Computed values

r2SCAN gives InGeTe3 [R-3, no. 148] a ρ of 5.66 g/cm³, a decomposition energy (negative if stable) of -23 meV atom⁻¹ and a cohesion energy of 2.89 eV/atom.

r2SCAN gives Ni6IrO8 [Fm-3m, no. 225] a ρ of 7.60 g/cm³, a decomposition energy (negative if stable) of 97 meV atom⁻¹, a cohesion energy of 4.88 eV/atom and a total density of states (TDOS) at E_F of 0.46 per eV per atom.

r²SCAN+rVV10 gives Tl2HfSeS2 [P21/m, no. 11] a ρ of 7.80 g/cm³, a decomposition energy (negative if stable) of -6 meV atom⁻¹ and a cohesion energy of 4.51 eV/atom.

r²SCAN+U predicts that SrMo3O6(PO4)2 [P21/m, no. 11] has a ρ of 4.15 g/cm³.